Na4Ga2S5 in P21/c / DFT (r2SCAN) / formation energy from the elements: -1.21 eV per atom
amorphous Ti45Ge32Nb23 oxide / DFT (r2SCAN) (remark: a learned potential made the glass) / εs: 17.574
iron(II) hydrazinium sulfate in P-1, #2 / r2SCAN+U+rVV10 / MFA critical temperature Tc: 10 K / Weiss temperature: -10 K / spin-wave bandwidth: 1.3 meV / maximum magnon velocity: 1.0 km s⁻¹ / velocity of the slowest spin waves: 0.13 km s⁻¹
Mg2GeO4 in Fd-3m, F on O's site / r2SCAN with HSE06 band edges / number of unpaired electrons (q = +1): 0.00 / number of unpaired electrons (q = 0): 1 / number of unpaired electrons (q = -1): 0.00
YRhCoP₂ in I-4m2, #119 / MS-PBEl (remark: not the ground state) / net magnetic moment μ: 0.26 μB per atom
TaNb₆Ge in R-3m, #166 / DFT (r2SCAN) / ε1 at 633 nm: -8.7 / imaginary part of the dielectric function at 633 nm: 24
NH₄AgWS₄ in I-4, #82 / r2SCAN+rVV10 / E(VB) − E(VB−1): 0.00 eV
AgZn2Ga in R3m / DFT (r2SCAN) / color coordinate L*: 91 / color coordinate a*: 0.00 / yellowness (b*): -2 / C* (CIELAB color): 2
B2 RhIn, (110)-plane biaxial strain: +1.6%, cell clamped out of plane / DFT (r2SCAN) / min. optical phonon freq. at Γ (imag. as negative): 152.5 cm^-1
Mo₃ZrS₇Te in Pm, #6, keeping the Mo₃VS₇Te lattice / r2SCAN+D3(BJ) / average nearest-neighbor distance ⟨dNN⟩: 2.431 Å / average Zr-site bond length (6 nearest neighbors): 2.500 Å
Rb2EuMgBi2 in P-4m2 / r2SCAN+rVV10 / electron DOS mass mde: 0.46 m_e / CB effective density of states at 300 K: 7.8e+18 per cm³ / energy distance to the next-lowest conduction band with the same spin orientation: 0.75 eV / separation of the two highest valence bands in the VBM spin channel: 0.00 eV
BaₓCa₁₋ₓWO₄ (x = 0.25) in I4₁/a, #88, chemically disordered alloy / DFT (r2SCAN) / volume: 13.9 Å³/atom
CsAs₂Se₃ in Pnma, #62 / r2SCAN+rVV10 shifted to the HSE06 gap / calculated E_onset − Eg: 0.18 eV / direct absorption edge (α = 10 μm⁻¹): 2.47 eV / direct absorption coefficient at 589 nm: 0.00 per μm / ideal solar cell efficiency η (thickness L = 0.5 μm, direct absorption): 15.8 %
Pt2Ge on GaN(0001) / r2SCAN with HSE06 band edges (remark: this method failed its lab check) / n-type SBH: 0.88 eV / p-type SBH: 2.27 eV
Sc5Al3N8 in Pmmm / DFT (PBEsol) / volume: 10.2 Å³/atom
TiNbPd in P4/nmm, #129 / DFT (r2SCAN) / abs(CQ) for Nb: 41.0 MHz / maximum niobium nuclear quadrupole resonance (NQR) frequency: 6.83 MHz / principal component of the electric field gradient at the palladium site: -6.01 ×10²¹ V/m² / asymmetry parameter η of the Pd EFG tensor: 0.00 / abs(CQ) for Pd: 95.8 MHz / maximum palladium nuclear quadrupole resonance (NQR) frequency: 28.7 MHz